Cu3Ta7O19 in P-1, #2, temperature: 300; hybrid DFT (HSE06); κL along c at 300 K (HSE06, phonon BTE): 3.99 W/(m·K)